Task: estimate the r²SCAN+D4 result for monoclinic Ga2ICl7 (C2, no. 5).
Answer: conventional cell volume 634.4 Å³, number of formula units Z 2 and volume per atom 31.72 Å³

Task: estimate the SCAN result for delta-VN.
Answer: conventional cell volume (Z = 4) 71.52 Å³

Task: estimate the rVV10 result for monoclinic LiTlO (C2/m, no. 12).
Answer: conventional cell volume (Z = 4) 204.7 Å³

Q: What does PET-OMat-S (machine-learned potential) give for tetragonal IrNi4 (I4/m, no. 87)?
A: The conventional cell volume is 115.8 Å³ and the number of formula units Z is 2.

Task: estimate the DFT (r2SCAN) result for Mg4Sc2N (I4/mmm).
Answer: conventional cell volume 291.8 Å³ and number of atoms in the cell 14

Q: What does SevenNet-0+D3(BJ) (machine-learned potential) give for ScIn2GaO6 (R3)?
A: The conventional cell volume (hexagonal axes) is 357.2 Å³, the number of atoms in the cell is 30 and the volume per atom is 11.91 Å³.

Task: estimate the DFT (r2SCAN) result for monoclinic V7Al45 (C2/m, no. 12).
Answer: conventional cell volume 1647 Å³ and number of atoms in the cell 104

Task: estimate the SevenNet-0 (machine-learned potential) result for triclinic YBi2ScO6 (P1, no. 1).
Answer: conventional cell volume (Z = 2) 310.9 Å³ and volume per atom 15.54 Å³

Q: What does r²SCAN+rVV10 give for monoclinic Mn2PtAl2 (C2/m, no. 12)?
A: The conventional cell volume is 282.6 Å³, the number of formula units Z is 4 and the volume per atom is 14.13 Å³.

Task: estimate the DFT-PBEsol result for monoclinic GaAlAs2 (Cm, no. 8).
Answer: conventional cell volume 551.8 Å³ and number of formula units Z 6

Q: What does LAK give for As3GaN4 (P-4m2)?
A: The conventional cell volume (8 atoms) is 116.9 Å³.

Task: estimate the DFT-PBEsol result for Hf4CN2 (Cccm).
Answer: conventional cell volume 371.3 Å³ and number of atoms in the cell 28